Calculated properties

Hf5Fe4Au (P4/mmm, No. 123)
functional: WC
DOS near E_F (about ±0.2 eV): 0.548 states/eV per atom

SrCu2GeSb2 (P-3m1, No. 164), +1% biaxial strain parallel to (0001)
functional: r2SCAN+SOC
DOS near E_F (about ±0.2 eV): 0.111 states/eV per atom
strain energy per atom: 1.574 meV/atom
avg. in-plane stress (+ = tension): 1.062 GPa

V4InZnC2 (P-6m2)
functional: DFT-LDA
DOS near E_F (about ±0.2 eV): 0.488 states/eV per atom

MnReB8 (P2/m, No. 10)
functional: GGA-PBEsol
DOS near E_F (about ±0.2 eV): 0.235 states/eV per atom
spin polarisation near the Fermi level: -12.43 %
Hill-averaged shear modulus G_H: 228.5 GPa
VRH Young's modulus: 543.2 GPa
maximum local spin moment: 0.540 μ_B
Poisson's ratio (Voigt–Reuss–Hill average): 0.189

TiIrZn2 (F-43m, No. 216), (110) face, d_slab = 6.5 Å
functional: HSE
remark: doubtful: the cell's symmetry or starting geometry may have kept it from a lower structure
DOS near E_F (about ±0.2 eV): 0.619 states/eV per atom

LuB2C (Pbam, No. 55), (100) face, d_slab = 13.3 Å
functional: r²SCAN
DOS near E_F (about ±0.2 eV): 0.179 states/eV per atom

La6Cu3Ni (Amm2), +1% uniaxial strain along [010]
functional: AM05
DOS near E_F (about ±0.2 eV): 1.101 states/eV per atom

Mg2Ir3Sb, (10-10) film, about 8 Å thick (on the ordered crystal's own axes), with Zn for the outermost Mg
functional: optB88-vdW
DOS near E_F (about ±0.2 eV): 0.631 states/eV per atom